Calculated properties

Y2MnNi3Ga4 (P-4m2) by DFT (r2SCAN) → formation energy per atom -0.56 eV per atom
monoclinic In3Ga3AsN5 (Pm) by DFT (PBEsol) → formation energy per atom -0.10 eV per atom
Zr3S4 (Cmmm) by DFT (r2SCAN) → formation energy per atom -1.81 eV per atom
triclinic C12H8N2S4 (P-1) by HSE06+D3(BJ) → formation energy per atom 0.07 eV per atom
trigonal NbMoSSe3 (P3m1) by DFT (PBEsol) (remark: doubtful: it includes the strain energy of another functional's geometry) → formation energy per atom -0.81 eV per atom
triclinic C18H4F10N2O (P1) by r2SCAN+rVV10 → formation energy per atom -0.51 eV per atom
MnRh2Pt (I-4m2) by DFT (r2SCAN) → formation energy per atom -0.33 eV per atom
hexagonal CaMg2 (P63/mmc) by PET-OMATPES (a learned potential that was trained on r2SCAN), at its own relaxed structure and not DFT's → formation energy per atom -0.12 eV per atom [observed: formation enthalpy -42 kJ/mol, or -0.145 eV/atom (C14 Laves)]
YbAl2S4 (Cccm) by DFT (r2SCAN) → formation energy per atom -1.59 eV per atom
monoclinic Sr3Ca2LaTe6 (C2/m) by r2SCAN+rVV10 → formation energy per atom -1.94 eV per atom
orthorhombic BaCu3 (Pmmn) by DFT (r2SCAN) → formation energy per atom -0.01 eV per atom
TlCl (Pm-3m) by PET-OMat (a learned potential that was trained on PBE), at its own relaxed structure and not DFT's → formation energy per atom -0.98 eV per atom [observed: formation enthalpy -204 kJ/mol (cubic, 298 K)]
Rb4SrCd3F12 (Im-3m) by DFT (r2SCAN) → formation energy per atom -2.93 eV per atom
rhombohedral Nb3Si4C7 (R3m) by DFT (r2SCAN) → formation energy per atom -0.08 eV per atom
rhombohedral Sc3NbAl8 (R3m) by DFT (r2SCAN) → formation energy per atom -0.49 eV per atom
LaPdPtGa (P-3m1) by DFT (r2SCAN) → formation energy per atom -0.98 eV per atom